Computed values

hexagonal KNiBr3 (space group P63/mmc)
functional: r2SCAN+U+rVV10
electron eff. mass (ab plane): 4.0 m_0
me* along c: 20 m_0

LaAlSe2 (space group Pm)
functional: r²SCAN
effective electron mass at 4° to the a direction: 0.37 m_0
electron m* (∥ b): 0.43 m_0
effective mass of electrons at an angle of 4° to the normal of the ab plane: 0.89 m_0

orthorhombic KAlO2 (potassium metaaluminate) (space group Pbca)
functional: r²SCAN
electron mass parallel to the a-axis: 0.44 m_0
electron m* (∥ b): 0.44 m_0
me* along c: 0.45 m_0

triclinic La8Cu3O16 (space group P-1)
functional: r²SCAN
effective electron mass at 6° to the a direction: 3.6 m_0
effective electron mass at 17° to the [01−1] direction: 4.6 m_0
effective electron mass at 11° to the [011] direction: 12 m_0